Computed values

| Crystal | Space group | System | Theory | Remark | Result |
|---|---|---|---|---|---|
| monoclinic La4OsRhCl2 | P2/m | - | r2SCAN+rVV10 | - | Re εr at 633 nm wavelength 7.2; imaginary part of the dielectric function at 633 nm 10 |
| orthorhombic ordered In0.5Al0.5Br2 | Pnna | - | r²SCAN | - | E_f -1.16 eV atom⁻¹ |
| orthorhombic TaW2MnB4 | Pmm2 | - | r2SCAN + spin-orbit coupling | - | magnetic hardness parameter √(K/(μ₀M_s²)) 2.38; upper limit of the energy product 31 kJ/m³; spin-only saturation magnetization μ₀M_s 0.39 T |
| monoclinic NaAsF4 | P21/c | - | r2SCAN+rVV10 | - | formation energy relative to the convex hull 0.0 meV atom⁻¹; E_coh per atom 3.83 eV atom⁻¹; calculated density 3.30 g/cm^3 |
| rhombohedral Ga3Al4P6As | R3m | - | r²SCAN | - | lattice parameter a 3.885 Å; c-axis lattice parameter 66.59 Å; calculated density 3.308 g/cm^3; ⟨dNN⟩ 2.371 Å |
| orthorhombic Ca2La2Y3 | Cmmm | - | r²SCAN | - | volume 36.6 Å^3/atom |
| cobalt(II) aluminate spinel (100) | - | atoms: relaxed in HSE06 | HSE06, as a correction to r2SCAN+rVV10 | - | surface IP (HSE06) 5.80 eV; surface electron affinity χ calculated with HSE06 0.71 eV |
| monoclinic Mo2N3 | Cm | neutral carbon at an interstitial site (C(i)), in the nitrogen-rich limit, using a cell of 30 atoms | OFR2 | doubtful: it includes the strain energy of another functional's geometry | defect formation energy 3.27 eV |
| La3Au2Sb3 | P63/mmc | - | r2SCAN+rVV10 | - | reflectance at 450 nm 44 %; reflectance at 550 nm 45 %; reflectance at 633 nm 49 %; reflectance at 650 nm 50 % |
| orthorhombic ScInO2Cl2 | Pmm2 | - | r2SCAN+rVV10 | - | average QTAIM atomic volume of Sc 9.0 Å^3; average QTAIM atomic volume of In 12.7 Å^3; average QTAIM atomic volume of O 14.2 Å^3; average QTAIM atomic volume of Cl 31.6 Å^3 |
| V0.75Nb1.25O5 | C2/c | random alloy | HSE | - | theoretical band gap Eg 3.19 eV |
| CuMgFeO4 | Imma | - | r2SCAN+U | - | calculated density 4.67 g/cm^3; energy above the lowest-energy combination of other phases 69 meV atom⁻¹ |
| WS2 (0001) (P63/mmc) with a CuAu3 (111) (Pm-3m) overlayer | - | - | r2SCAN+rVV10 | this method failed a lab check: work of separation | work of separation 0.61 J/m2 |
| tetragonal Y2Pt4InAl3 | P-4m2 | - | r²SCAN | - | Y-4d N(EF) per eV per Y atom 0.82; Pt-5d N(EF) per eV per Pt atom 0.23; In-5s N(EF) per eV per In atom 0.041; In-5p N(EF) per eV per In atom 0.69; Al-3p N(EF) per eV per Al atom 0.48 |
| orthorhombic BaSnSi2O6 | Cmcm | evaluated at temperature T = 600 K | r²SCAN | - | phonon thermal conductivity (κph) 2.0 W m-1 K-1; lattice thermal conductivity κ_pure of isotopically pure material 2.0 W m-1 K-1; lattice thermal conductivity including grain-boundary scattering (100 nm grains) 1.8 W m-1 K-1; phonon thermal diffusivity 0.84 mm²/s; CV per unit volume 2.43 MJ/(m³ K); heat-capacity-weighted anharmonic linewidth (% of frequency) 6.6 |
| barite (barium sulphate) | - | (001) surface plane, t_film = 10.7 Å | r2SCAN+D3(BJ)-ATM | - | surface ionization energy 6.93 eV |